According to r2SCAN, magnesium ferrite (I-43d) has a unit cell volume (Z = 12) of 1393 Å³.
At the rSCAN level, ReNiP (F-43m) shows a unit cell volume (Z = 4) of 163.9 Å³.
At the r2SCAN level, CoFeGe2Y (I-4m2) shows a unit cell volume of 163.3 Å³ and a number of formula units Z of 2.
According to HSE06+D3, NaInO2 (R-3m) has a unit cell volume (hexagonal axes) of 142.8 Å³ and a number of atoms in the cell of 12.
According to PBEsol, HfNiRuSi2 (I-4m2) has a unit cell volume (Z = 2) of 141.1 Å³ and a volume per atom of 14.11 Å³.
According to CHGNet 0.3.0 (machine-learned potential), F6K2Ru (P-3m1) has a unit cell volume of 140.2 Å³ and a number of atoms in the cell of 9.
According to r2SCAN, AgGdGe (P-62m) has a unit cell volume (Z = 3) of 189.9 Å³.
According to r2SCAN, iron trialuminide (P42/mnm) has a unit cell volume of 243.8 Å³, a number of formula units Z of 4 and a volume per atom of 15.24 Å³.